OsGe2 [Cmce] by r2SCAN+rVV10 => magnetic moment 0.00 μB per formula unit